DFT results

Task: estimate the r2SCAN+rVV10 result for monoclinic silicon monophosphide [C2/m].
Answer: layer thickness z_max − z_min from atomic coordinates 4.69 angstrom, bulk layer spacing d 6.88 angstrom and min. interlayer contact length 3.67 angstrom

Task: estimate the r2SCAN+rVV10 result for amorphous Si32Te63Se5 (remark: a learned potential made the glass).
Answer: density 4.33 g/cm^3

Q: What does r2SCAN+rVV10 give for monoclinic ThK2Br8 [C2/m]?
A: The shortest Br–Br distance is 2.41 angstrom, the minimum thorium–bromine bond distance d_min is 2.84 angstrom and the minimum potassium–bromine bond distance d_min is 3.23 angstrom.

Q: What does SevenNet-0 (machine-learned potential) give for cubic SnPb6O8 [Fm-3m]?
A: The polycrystalline longitudinal sound velocity is 3.799 km s⁻¹, the transverse elastic wave velocity in the polycrystal is 1.958 km s⁻¹ and the Debye temperature from elastic constants is 246.2 K.

Q: What does r2SCAN+U give for monoclinic CrAlLa2O6 [C2/m]?
A: The average Bader charge of La is 2.14 e, the average Bader charge of Al is 2.59 e, the average Bader charge of Cr is 1.86 e and the average Bader charge of O is -1.46 e.

Q: What does HSE06 give for LiNiVO4 [Imma]?
A: The MFP below which phonons contribute 50% of κ_lat at 300 K (HSE06, BTE) is 24.9 nm and the four-phonon scattering rate normalized to the total rate for heat-carrying phonons at 300 K (BTE at the HSE06 level) is 8.0 %.

Q: What does r2SCAN+rVV10 give for amorphous Si69Ca31 oxide (remark: a learned potential made the glass)?
A: The density is 2.52 g/cm^3.

Task: estimate the SevenNet-0 (machine-learned potential) result for Au4AgSn [C2/m].
Answer: ΔH_f -0.08 eV atom⁻¹